the interface between PdSi and Si(110), with segregated Te was studied in r2SCAN with HSE06 band edges (remark: this method failed its lab check), where its Schottky barrier Φn equals 0.34 eV and its Schottky barrier Φp equals 0.77 eV.
P6/mmm YGa2(10-11) on P31c Si3N4(10-10) was studied in r2SCAN+rVV10 with HSE06 band edges (remark: this method failed a lab check: a barrier's change between two metals on one substrate), where its Schottky barrier Φn equals 3.92 eV and its Schottky barrier Φp equals 2.23 eV.
monoclinic Ni3Sn4(100) deposited on hexagonal GaN(10-10) was studied in r2SCAN+rVV10 with HSE06 band edges (remark: this method failed a lab check: a barrier's change between two metals on one substrate), where its Schottky barrier Φn equals 1.46 eV and its Schottky barrier Φp equals 1.73 eV.
Within r2SCAN meta-GGA, interfacial S_P in TiN(001)/InP(001) (2D concentration of 1.43×10¹⁴ atoms per cm²) (remark: the Fermi level reaches a band edge; an idealized interface; this method failed its lab check on Si and Ge) is found to have an electron SBH of 0.23 eV and a ΦBp of 0.80 eV.
1L MoTe2/NbC(100) was studied in r2SCAN+rVV10 with HSE06 band edges (remark: this method failed a lab check: a barrier's change between two contacts, against spectra), where its Schottky barrier Φn equals 0.249 eV and its Schottky barrier Φp equals 1.13 eV.
orthorhombic NbB(010) deposited on trigonal Mg3Nb6O11(01-12) was studied in r2SCAN+rVV10 with HSE06 band edges (remark: this method failed a lab check: a barrier's change between two metals on one substrate), where its Schottky barrier Φn equals 0.43 eV and its Schottky barrier Φp equals 0.75 eV.
the interface between ZrGe and 3C-SiC(001) was studied in r2SCAN with HSE06 band edges (remark: this method failed its lab check), where its Schottky barrier Φn equals 0.23 eV and its Schottky barrier Φp equals 2.00 eV.
Within r2SCAN+rVV10 with HSE06 band edges, I4/mmm In(101) on F-43m ZnTe(110) (remark: this method failed a lab check: a barrier's change between two metals on one substrate) is found to have a Schottky barrier Φn of 1.21 eV and a Schottky barrier Φp of 0.821 eV. Measurements on In on ZnTe find a Schottky barrier for holes of 1 eV (film, 1e+18 carriers per cm³, p-type, N-doped, diode ideality factor near 2, capacitance-voltage).